DFT results

crystal, symmetry, theory, remark, result
InGa2AsSb2, I-4m2, DFT (PBEsol), -, cell volume V 340.3 Å³; number of formula units Z 2
Au2SiBi2, P21/m, HSE06 hybrid DFT, -, cell volume V 251.4 Å³; number of atoms in the cell 10; volume per atom 25.14 Å³
NaZnAs, P63/mmc, MS2, -, cell volume V (Z = 2) 128.6 Å³
BPS4, I222, r2SCAN meta-GGA, -, cell volume V 285.2 Å³; number of atoms in the cell 12
wurtzite GaAs, P63mc, PET-OMAD-S+D3(BJ) (machine-learned potential), -, cell volume V (Z = 2) 87.92 Å³; volume per atom 21.98 Å³
ThCr2Si2-type SrCo2Si2, -, PET-OMat-S (machine-learned potential), -, cell volume V 167.0 Å³; number of formula units Z 2; volume per atom 16.70 Å³
Ca5Ir2Bi, I4/mcm, r2SCAN meta-GGA, -, cell volume V 885.4 Å³; number of formula units Z 4
Pt3Ni2, C2/m, HISS, doubtful, cell volume V 141.0 Å³; number of atoms in the cell 10
WMoN2, Pmm2, PET-OMAD-S (machine-learned potential), -, cell volume V 39.99 Å³; number of formula units Z 1; volume per atom 9.997 Å³
LaPdZn2Si, I4mm, DFT (PBEsol), -, cell volume V 184.7 Å³; number of formula units Z 2
Rb2Zn2AsP, P-6m2, r2SCAN meta-GGA, -, cell volume V 163.5 Å³; number of atoms in the cell 6
Zr3GeO8, P-43m, rigid-ion Morse (force field), -, cell volume V 131.4 Å³; number of formula units Z 1
LiTeF5, C2, r2SCAN meta-GGA, -, cell volume V 207.3 Å³; number of atoms in the cell 14
beta-PbO2, -, SevenNet-0 (machine-learned potential), -, cell volume V 88.62 Å³; number of atoms in the cell 6
Pb2SbBr, R-3m, mBEEF, -, "cell volume V (hexagonal axes, Z = 3) 408.4 Å³; volume per atom 34.03 Å³"
W2GeSi3, Aem2, PET-OMAD-S (machine-learned potential), -, cell volume V 330.2 Å³; number of formula units Z 4; volume per atom 13.76 Å³
CaZnSiO4, Cmcm, r2SCAN meta-GGA, -, cell volume V (Z = 4) 336.6 Å³
La2Ga3Ge, Pmm2, r2SCAN meta-GGA, -, cell volume V 141.1 Å³; number of atoms in the cell 6
TaIrB, Pnma, r2SCAN meta-GGA, -, cell volume V (12 atoms) 149.8 Å³
VB, Pnma, DFT (PBE), -, cell volume V 72.80 Å³; number of formula units Z 4; volume per atom 9.100 Å³
Ba2NiReO6, Fm-3m, r2SCAN meta-GGA, -, cell volume V (40 atoms) 520.8 Å³; volume per atom 13.02 Å³
RaCd2P2, P-3m1, PET-MAD-S 1.6 (machine-learned potential), -, cell volume V (5 atoms) 135.9 Å³
hexagonal TaB2, -, SCAN, -, cell volume V 27.12 Å³; number of atoms in the cell 3; volume per atom 9.039 Å³
Mg2Zn3O5, I-4m2, PET-MAD-S 1.6 (machine-learned potential), -, cell volume V (20 atoms) 236.4 Å³; volume per atom 11.82 Å³
Fe4Pt3Pd2, C2/m, r2SCAN+rVV10, -, cell volume V 249.8 Å³; number of formula units Z 2
body-centered cubic Nb, -, DFT (PBEsol), -, cell volume V (2 atoms) 35.02 Å³
In3GaP4, Amm2, PET-MAD-S 1.6+D3(BJ) (machine-learned potential), -, cell volume V 383.4 Å³; number of formula units Z 2
IBrCl2, P-1, MACE-MPA-0+D3(BJ) (machine-learned potential), doubtful: it relaxed to a cell whose proportions differ from the given one's by over 8%, cell volume V (Z = 2) 272.4 Å³
ScHf5Si4, Amm2, r2SCAN meta-GGA, -, cell volume V 362.6 Å³; number of formula units Z 2
Cu2Ag6In, Immm, SOGGA11, -, cell volume V 318.0 Å³; number of atoms in the cell 18
V2FeRu3, P4/mmm, r2SCAN meta-GGA, -, cell volume V 79.98 Å³; number of atoms in the cell 6; volume per atom 13.33 Å³
Zn3HgS2Se2, Pmm2, PET-OMat-S (machine-learned potential), -, cell volume V 187.3 Å³; number of formula units Z 1